Computed values

[DFT-PBEsol] Ca5Pd3Sb2 (R-3m): width of the central 80% of the occupied Pd d states = 1.45 eV